First-principles data

Calculations on CdZnSeS (P3m1, no. 156) with r2SCAN + SOC (remark: The undoped crystal's own electrons and holes change the coefficient by 10 μV/K or more up to 10¹⁸ per cm³ at 900 K, and the second set's often at heavier doping and lower temperature too. Those values hang on the gap, and on giving electrons and holes the same relaxation time. r2SCAN usually makes a gap too narrow. HSE06 gives these bands a gap of 1.53 eV) yield an a-axis Seebeck coefficient α$_a$ (undoped, T = 600 K) of -508 μV K⁻¹, an a-axis Seebeck coefficient α$_a$ (undoped, T = 900 K) of -356 μV K⁻¹, an intrinsic Seebeck coefficient along the c axis at 600 K of -884 μV K⁻¹ and an intrinsic Seebeck coefficient along the c axis at 900 K of -614 μV K⁻¹.